DFT results

Au5SiSb (space group P4/mmm) by DFT (r2SCAN) -> resistivity–mean free path product along the worst axis 30.2 ×10⁻¹⁶ Ω m²